1. Bi2MgS4 (space group C2/m), holes: r2SCAN+SOC highest power factor over relaxation time (300 K) 6.8 ×10¹⁰ W/(m K² s), highest power factor over relaxation time (600 K) 13 ×10¹⁰ W/(m K² s), highest power factor over relaxation time (900 K) 21 ×10¹⁰ W/(m K² s)
2. NaBaPdH$_{3}$ (space group P6$_{3}$/mmc, No. 194), p-type carriers: r2SCAN+SOC highest power factor over relaxation time (300 K) 12 ×10¹⁰ W/(m K² s), highest power factor over relaxation time (600 K) 25 ×10¹⁰ W/(m K² s), highest power factor over relaxation time (900 K) 32 ×10¹⁰ W/(m K² s)
3. stannite Cu$_{2}$ZnSnS$_{4}$, p-type carriers: r2SCAN+SOC (remark: The undoped crystal's own electrons and holes change the coefficient by 10 μV/K or more up to 10¹⁹ per cm³ at 600 K and up to 10²⁰ at 900 K, and the second set's often at heavier doping and lower temperature too. Those values, of which some even have their sign reversed, hang on the gap, and on giving electrons and holes the same relaxation time. r2SCAN usually makes a gap too narrow. HSE06 gives these bands a gap of 1.16 eV) highest power factor over relaxation time (with a coefficient of at least 100 microvolt per K, 300 K) 14 ×10¹⁰ W/(m K² s)
4. moganite (SiO$_{2}$), conduction electrons: r2SCAN+SOC highest power factor over relaxation time (300 K) 3.0 ×10¹⁰ W/(m K² s), highest power factor over relaxation time (600 K) 8.3 ×10¹⁰ W/(m K² s), highest power factor over relaxation time (900 K) 15 ×10¹⁰ W/(m K² s)
5. ScCuSi (space group Pnma, No. 62), conduction electrons: r2SCAN+SOC (remark: The undoped crystal's own electrons and holes change the coefficient by 10 μV/K or more up to 10²¹ per cm³ at 300 K, up to 10²¹ at 600 K and up to 10²¹ at 900 K, and the second set's often at heavier doping and lower temperature too. Those values, of which some even have their sign reversed, hang on the overlap, and on giving electrons and holes the same relaxation time. r2SCAN can close a real gap. HSE06 gives these bands no gap) highest power factor over relaxation time (300 K) 0.0068 ×10¹⁰ W/(m K² s), highest power factor over relaxation time (600 K) 0.47 ×10¹⁰ W/(m K² s), highest power factor over relaxation time (900 K) 0.90 ×10¹⁰ W/(m K² s)
6. CaBi$_{2}$B$_{4}$O$_{10}$ (space group P$\bar{1}$, No. 2), conduction electrons: HSE06+SOC highest power factor over relaxation time (300 K) 5.0 ×10¹⁰ W/(m K² s), highest power factor over relaxation time (600 K) 5.3 ×10¹⁰ W/(m K² s), highest power factor over relaxation time (900 K) 4.7 ×10¹⁰ W/(m K² s)
7. monoclinic Cu2HgSnTe2Se2 (space group C2), conduction electrons: r2SCAN+SOC (remark: The undoped crystal's own electrons and holes change the coefficient by 10 μV/K or more up to 10¹⁹ per cm³ at 300 K, up to 10¹⁹ at 600 K and up to 10²⁰ at 900 K, and the second set's often at heavier doping and lower temperature too. Those values hang on the overlap, and on giving electrons and holes the same relaxation time. r2SCAN can close a real gap. HSE06 gives these bands a gap of 0.27 eV) highest power factor over relaxation time (with a coefficient of at least 100 microvolt per K, 300 K) 3.2 ×10¹⁰ W/(m K² s), highest power factor over relaxation time (with a coefficient of at least 100 microvolt per K, 600 K) 10 ×10¹⁰ W/(m K² s), highest power factor over relaxation time (with a coefficient of at least 100 microvolt per K, 900 K) 19 ×10¹⁰ W/(m K² s)
8. BaMo4O8(PO4)2 (space group I-42m), electrons: HSE06+SOC (remark: The electrons are so heavy that they may hop rather than move in bands, which the calculation assumes) highest power factor over relaxation time (300 K) 6.3 ×10¹⁰ W/(m K² s), highest power factor over relaxation time (600 K) 4.5 ×10¹⁰ W/(m K² s), highest power factor over relaxation time (900 K) 4.2 ×10¹⁰ W/(m K² s)
9. Sr$_{2}$C$_{3}$ (space group Fdd2, No. 43), p-type carriers: HSE06+SOC highest power factor over relaxation time (300 K) 9.4 ×10¹⁰ W/(m K² s), highest power factor over relaxation time (600 K) 22 ×10¹⁰ W/(m K² s), highest power factor over relaxation time (900 K) 32 ×10¹⁰ W/(m K² s)
10. chalcopyrite MgSnAs$_{2}$ (space group I$\bar{4}$2d, No. 122), conduction electrons: HSE06+SOC highest power factor over relaxation time (with a coefficient of at least 100 microvolt per K, 600 K) 3.3 ×10¹⁰ W/(m K² s)
11. alpha-Hf$_{2}$O(PO$_{4}$)$_{2}$, conduction electrons: HSE06+SOC highest power factor over relaxation time (300 K) 10 ×10¹⁰ W/(m K² s), highest power factor over relaxation time (600 K) 14 ×10¹⁰ W/(m K² s), highest power factor over relaxation time (900 K) 15 ×10¹⁰ W/(m K² s)
12. AgHgVO4 (space group C2), holes: r2SCAN+SOC highest power factor over relaxation time (300 K) 12 ×10¹⁰ W/(m K² s), highest power factor over relaxation time (600 K) 22 ×10¹⁰ W/(m K² s), highest power factor over relaxation time (900 K) 27 ×10¹⁰ W/(m K² s)
13. Sr2(CN2)F2 (space group P-3m1), electrons: HSE06+SOC highest power factor over relaxation time (300 K) 3.4 ×10¹⁰ W/(m K² s), highest power factor over relaxation time (600 K) 9.3 ×10¹⁰ W/(m K² s), highest power factor over relaxation time (900 K) 16 ×10¹⁰ W/(m K² s)
14. ordered Mg$_{0.75}$Cd$_{0.25}$O (space group Pmn2$_{1}$, No. 31), p-type carriers: HSE06+SOC highest power factor over relaxation time (300 K) 23 ×10¹⁰ W/(m K² s), highest power factor over relaxation time (600 K) 35 ×10¹⁰ W/(m K² s), highest power factor over relaxation time (900 K) 36 ×10¹⁰ W/(m K² s)
15. K2LiAlH6 (space group R-3m), electrons: r2SCAN+SOC highest power factor over relaxation time (300 K) 2.8 ×10¹⁰ W/(m K² s), highest power factor over relaxation time (600 K) 7.8 ×10¹⁰ W/(m K² s), highest power factor over relaxation time (900 K) 14 ×10¹⁰ W/(m K² s)
16. Y2ZnSe4 (space group Fd-3m), holes: HSE06+SOC highest power factor over relaxation time (300 K) 6.0 ×10¹⁰ W/(m K² s), highest power factor over relaxation time (600 K) 16 ×10¹⁰ W/(m K² s), highest power factor over relaxation time (900 K) 28 ×10¹⁰ W/(m K² s)
17. cubic SrSnO$_{3}$ (space group Pm$\bar{3}$m, No. 221), conduction electrons: HSE06+SOC highest power factor over relaxation time (300 K) 2.0 ×10¹⁰ W/(m K² s), highest power factor over relaxation time (600 K) 5.6 ×10¹⁰ W/(m K² s), highest power factor over relaxation time (900 K) 10 ×10¹⁰ W/(m K² s)
18. Al$_{2}$GeS (space group I$\bar{4}$2d, No. 122), conduction electrons: HSE06+SOC highest power factor over relaxation time (with a coefficient of at least 100 microvolt per K, 300 K) 4.9 ×10¹⁰ W/(m K² s), highest power factor over relaxation time (with a coefficient of at least 100 microvolt per K, 600 K) 18 ×10¹⁰ W/(m K² s)
19. Cs2PbCl6 (space group Fm-3m), electrons: HSE06+SOC highest power factor over relaxation time (300 K) 2.7 ×10¹⁰ W/(m K² s), highest power factor over relaxation time (600 K) 7.3 ×10¹⁰ W/(m K² s), highest power factor over relaxation time (900 K) 12 ×10¹⁰ W/(m K² s)
20. NiGeS$_{3}$ (space group C2/m, No. 12), conduction electrons: r2SCAN+SOC (remark: The undoped crystal's own electrons and holes change the coefficient by 10 μV/K or more up to 10¹⁸ per cm³ at 900 K, and the second set's often at heavier doping and lower temperature too. Those values hang on the gap, and on giving electrons and holes the same relaxation time. r2SCAN usually makes a gap too narrow) highest power factor over relaxation time (300 K) 12 ×10¹⁰ W/(m K² s), highest power factor over relaxation time (600 K) 33 ×10¹⁰ W/(m K² s)
21. CuAlTeSe (space group I212121), electrons: HSE06+SOC highest power factor over relaxation time (with a coefficient of at least 100 microvolt per K, 600 K) 4.7 ×10¹⁰ W/(m K² s), highest power factor over relaxation time (with a coefficient of at least 100 microvolt per K, 900 K) 10 ×10¹⁰ W/(m K² s)
22. Sc$_{2}$GeS$_{4}$ (space group Pnma, No. 62), p-type carriers: r2SCAN+SOC highest power factor over relaxation time (300 K) 3.5 ×10¹⁰ W/(m K² s), highest power factor over relaxation time (600 K) 8.9 ×10¹⁰ W/(m K² s)
23. Ca$_{3}$Cu$_{2}$Zn$_{2}$P$_{4}$ (space group P$\bar{3}$m1, No. 164), p-type carriers: HSE06+SOC highest power factor over relaxation time (300 K) 6.9 ×10¹⁰ W/(m K² s), highest power factor over relaxation time (600 K) 15 ×10¹⁰ W/(m K² s), highest power factor over relaxation time (900 K) 23 ×10¹⁰ W/(m K² s)
24. Ba$_{3}$Sr$_{2}$CaTe$_{6}$ (space group C2/m, No. 12), conduction electrons: HSE06+SOC highest power factor over relaxation time (300 K) 10 ×10¹⁰ W/(m K² s), highest power factor over relaxation time (600 K) 27 ×10¹⁰ W/(m K² s), highest power factor over relaxation time (900 K) 46 ×10¹⁰ W/(m K² s)